{"compound": "monoclinic AlInCd2Cs2Te6", "space_group": "C2/c", "system": "temperature: 300", "method": "self-consistent phonons (a learned potential corrected by r²SCAN, on DFT's structure as the potential relaxed it when warm)", "onset temperature of phonon stability (SCPH, ML potential corrected to r²SCAN) [K]": 0.0, "σ^A (300 K, SCPH, r2SCAN-corrected MLIP, no zero-point motion)": 0.25}